Computed values

Crystal, Symmetry, Case, Functional, Remark, Result
orthorhombic K2PtTe2, Immm, -, r2SCAN+rVV10, -, average net Bader charge per K atom 0.78 e; average net Bader charge per Pt atom -0.55 e; average net Bader charge per Te atom -0.51 e
CsBiS2, R-3m, -, vdW-DF2, -, frequency of the lowest Γ-point optical mode (negative values denote imaginary frequencies) 38.76 1/cm
tetragonal Sr3O(CO4), I4/mcm, "La dopant on a Sr site, site 8h at 0.18 0.68 0, in the growth that favours it most", r2SCAN with HSE06 band edges, further charges may be stable, formation energy E_f of the defect with charge +1 for a Fermi level at the top of the valence band -2.24 eV
triclinic NaAgHgGeSSe3, P1, "+2% biaxial strain in the (010) plane, other dimensions held", GGA-PBEsol, -, calculated band gap 0.2 eV